Calculated properties

[PET-MAD-S 1.6 (machine-learned potential)] monoclinic InGa₃As₂SbP [Pm, monoclinic]: shear modulus (Hill average) = 34.14 GPa, Young's modulus (Hill average) = 85.78 GPa, highest zone-centre vibration of the computed cell = 316.2 cm⁻¹, energy of mixing from InGa3As2Sb2 and InGa3As2P2 in the Amm2 structure = 24.89 meV/atom, Poisson's ratio (Hill average) = 0.257, Vickers hardness (empirical estimate) = 5.154 GPa